Simulation summary

With AM05, we obtain for La2OSe2 (space group Ibam) a volume of 23.7 Å³/atom.
Calculations on Sc2Ge (space group P4/nmm, #129) with r2SCAN meta-GGA yield a hydrostatic bulk modulus of 82.4 GPa.
With r2SCAN+rVV10 and r2SCAN, we obtain for Cu2CdSiTe2Se2 (space group Fmm2, #42) (remark: signs depend on the cell's orientation) a piezoelectric stress coefficient (e15) of -0.14 C/m², a piezoelectric stress coefficient (e24) of 0.14 C/m², a piezoelectric stress coefficient (e31) of -0.03 C/m², a piezoelectric stress coefficient (e32) of -0.01 C/m² and a piezoelectric stress coefficient (e33) of 0.07 C/m².
Calculations on K2ZnSi (space group Cmcm) with r2SCAN meta-GGA yield a hole mass (along c) of 0.80 m_e, a hole mass (along a) of 0.97 m_e and a hole mass (along b) of 2.5 m_e.
Calculations on Fe2TiO5 (space group Cmcm, #63) (at 300 K) with r2SCAN+U yield a cubic forces at classical thermal displacements percent of harmonic of 15, a four phonon percent of heat carrying phonons scattering of 8 and a tunnelling percent of conductivity of 8.
With r2SCAN meta-GGA, we obtain for ordered In0.25Al0.75As (space group P-43m, #215) (remark: signs depend on the cell's orientation) a second-harmonic coefficient (d14) of 40.0 pm/V.
Calculations on ordered LaTa2Si1.5Ge0.5C (space group I4mm, #107) with r2SCAN-L (remark: doubtful: it includes the strain energy of another functional's geometry) yield an energy of mixing from LaTa2Si2C and LaTa2Ge2C in the P4/mmm structure of -1.026 meV/atom.
Calculations on O vacancy in Sr2CaMoO6 (space group P21/c) (site 4e at 0.36 0.23 0.05) with r2SCAN with HSE06 band edges (remark: further charges may be stable) yield a transition level above valence band (+2/+1) of 2.65 eV and a transition level below conduction band (+2/+1) of 1.13 eV.
Calculations on Sr3Ta5O15 (space group P4/mbm) with r2SCAN meta-GGA yield a resistivity times mean free path along worst axis of 134 ×10⁻¹⁶ Ω m².
With r2SCAN meta-GGA, we obtain for Ti5Sn2B8 (space group P-6m2, #187) a volume of 11.0 Å³/atom.
With r2SCAN+rVV10, we obtain for Tl3Dy2ErTe6 (space group C2/m) a volume of 33.8 Å³/atom.
Calculations on YZrIrO6 (space group P-31c) with r2SCAN meta-GGA yield a formation energy of -2.56 eV/atom.
Calculations on TlPu2Cl6 (space group C2/m, #12) with r2SCAN+U yield a sizes of spin moments (with spin-orbit coupling, Pu) of 4.95 μB and a net spin moment (with spin-orbit coupling) of 10.71 μB per formula unit.
Calculations on Sr2AlRuO6 (space group R-3m, #166) with r2SCAN meta-GGA yield a net magnetic moment of 0.00 μB/atom.
With HSE06 hybrid DFT, we obtain for SrCoF5 (space group C2/c, #15) an electronic permittivity of 2.21, a refractive index of 1.49, a birefringence of 0.053, a reflectance below the gap of 0.038 and an electronic polarisability of 7.60 Å³ per formula unit.
With r2SCAN meta-GGA, we obtain for YMoB3 (space group P21/m, #11) a resistivity times mean free path along worst axis of 27.1 ×10⁻¹⁶ Ω m².
With r2SCAN meta-GGA, we obtain for Ba3YMg4 (space group P4/mmm, #123) a resistivity times mean free path along worst axis of 43.7 ×10⁻¹⁶ Ω m² and a spin polarisation of current of -5 %.
Calculations on NpPt2 (space group Fd-3m) with PET-OMat-S (machine-learned potential) yield a bulk modulus of 153 GPa.
With r2SCAN+U, we obtain for Be3Mn4Ge3O12S (space group P-43n) a bulk over shear modulus of 2.77, a longitudinal sound speed of 6.61 km/s, a transverse sound speed of 3.26 km/s, a mean sound speed of 3.66 km/s, a Debye temperature of 462 K and a minimum lattice thermal conductivity of 1.3 W/(m K).
With r2SCAN+rVV10 with HSE06 band edges, we obtain for the Vac_Ge defect in Cs2RbGe2Br7 (space group C2/m, #12) (in equilibrium with the phases into which the crystal would decompose) (remark: further charges may be stable) a formation energy with Fermi level in mid gap of -0.57 eV.
Calculations on Y2Ir3GaSi4 (space group P-4m2, #115) with r2SCAN meta-GGA yield a states at the Fermi level of 0.44 per eV per atom.
Calculations on BaLuAgS2Te (space group Cmcm, #63) with PET-MAD-S 1.6+D3(BJ) (machine-learned potential) yield a volume of 27.0 Å³/atom.
Calculations on the 189Os Mössbauer spectrum of TlFeOsO6 (space group P312) with r2SCAN meta-GGA yield an isomer shift against a source of ¹⁸⁹Ir (Os) of -0.99 mm/s.
Calculations on Bi2GeO5 (space group C2/c, #15) with r2SCAN meta-GGA yield an elastic constant (C44) of 32.8 GPa, an elastic constant (C55) of 43.5 GPa, an elastic constant (C66) of 23.7 GPa, an elastic constant (C15) of -0.8 GPa, an elastic constant (C25) of 9.8 GPa and an elastic constant (C35) of 19.5 GPa.
Calculations on the (100) surface of HfPtZn (space group Cmcm) (8.6 Å film) with PET-MAD-S 1.6 (machine-learned potential) yield a surface energy of 2.06 J/m2.
Calculations on Mg2NiPdGa4 (space group Amm2) with r2SCAN meta-GGA yield an elastic constant (C11) of 117 GPa, an elastic constant (C12) of 92.5 GPa, an elastic constant (C13) of 66.8 GPa, an elastic constant (C22) of 138 GPa, an elastic constant (C23) of 60.9 GPa and an elastic constant (C33) of 154 GPa.
Calculations on Rb4(O2)3 (space group Fdd2) with r2SCAN meta-GGA yield an elastic constant (C44) of 10.7 GPa, an elastic constant (C55) of 8.7 GPa and an elastic constant (C66) of 16.1 GPa.
Calculations on ZnAl2S4 (space group P-42m, #111) with DFT (PBEsol) yield a mean electronic relative permittivity of 5.429, a long-wavelength refractive index (mean over directions) of 2.330 and a birefringence (extraordinary less ordinary index) of 0.008.
Calculations on tetragonal BaWO4(101) grown on monoclinic Bi2O3(010) with r2SCAN+rVV10 yield a work of separation of 0.759 J/m², a shortest distance across of 2.59 Å and an interface dipole of -0.526 eV.
Calculations on ordered Rb0.5K0.5AuC2 (space group P-4m2, #115) with DFT-LDA yield a computed band gap of 1.66 eV.
Calculations on Zr8Co2Ni (space group C2/m, #12) with r2SCAN meta-GGA yield a formation energy of -0.11 eV/atom.
Calculations on SrZrN2 (space group R-3m, #166) with r2SCAN meta-GGA (remark: without LO-TO splitting) yield a highest zone-center phonon frequency of 598 cm-1.